DFT results

r2SCAN meta-GGA run on Sn6Ir4Mg [I-42m] finished: Ir 5d partial density of states at the Fermi level per eV per Ir atom = 0.17, Sn 5s partial density of states at the Fermi level per eV per Sn atom = 0.021, Sn 5p partial density of states at the Fermi level per eV per Sn atom = 0.15
r2SCAN meta-GGA run on CuNi16La2 [R3m] finished: La 5d partial density of states at the Fermi level per eV per La atom = 0.24, La 4f partial density of states at the Fermi level per eV per La atom = 0.041, Ni 3d partial density of states at the Fermi level per eV per Ni atom = 1.06, Cu 3d partial density of states at the Fermi level per eV per Cu atom = 0.17
r2SCAN meta-GGA run on Ga3Co2V [P4/mmm] finished: V 3d partial density of states at the Fermi level per eV per V atom = 0.50, Co 3d partial density of states at the Fermi level per eV per Co atom = 0.51, Ga 4s partial density of states at the Fermi level per eV per Ga atom = 0.007, Ga 4p partial density of states at the Fermi level per eV per Ga atom = 0.081
r2SCAN meta-GGA run on Ga2InSr8 [Imm2] finished: Sr 4d partial density of states at the Fermi level per eV per Sr atom = 0.33, In 5s partial density of states at the Fermi level per eV per In atom = 0.009, In 5p partial density of states at the Fermi level per eV per In atom = 0.17, Ga 4s partial density of states at the Fermi level per eV per Ga atom = 0.010, Ga 4p partial density of states at the Fermi level per eV per Ga atom = 0.26